DFT results

tetragonal C2La, (001) in-plane biaxial strain of -1% by rev-vdW-DF2 -> density of states within about 0.2 eV of the Fermi level 0.333 states/eV per atom, mean Fermi velocity 7.361 10⁵ m/s
ordered Ge1.5Si1.5N4 in P-6, No. 174, (0001) in-plane biaxial strain of -1% by GGA-PBEsol -> lattice constant a 7.755 Å, lattice constant c 3.008 Å, density 4.391 g/cm³, mean distance to the nearest neighbour 1.757 Å, shortest distance from Ge to its first shell of neighbours 1.817 Å, longest distance from Ge to its first shell of neighbours 1.844 Å
Ag3O3Te in R-3, No. 148 by r²SCAN -> density 4.77 g/cm³, energy above competing phases 93 meV/atom, cohesive energy 3.25 eV/atom
InGaN2 in P3m1, -3% biaxial strain in the (0001) plane, other dimensions held by GGA-PBEsol -> mean distance to the nearest neighbour 1.957 Å, shortest distance from In to its first shell of neighbours 2.066 Å, longest distance from In to its first shell of neighbours 2.128 Å